Calculated properties

Q: What does r2SCAN give for MnPtPaO₆ [C2/c, No. 15] (calculated at 300 K)?
A: The frequency at 50% cumulative lattice thermal conductivity for 100 nm grains is 74 cm⁻¹ and the frequency at 90% cumulative lattice thermal conductivity for 100 nm grains is 286 cm⁻¹.

Q: What does r2SCAN give for SmBi₂O₄Cl [P4/mmm, No. 123] (calculated at 600 K)?
A: The frequency at 50% cumulative lattice thermal conductivity for 100 nm grains is 68 cm⁻¹ and the frequency at 90% cumulative lattice thermal conductivity for 100 nm grains is 337 cm⁻¹.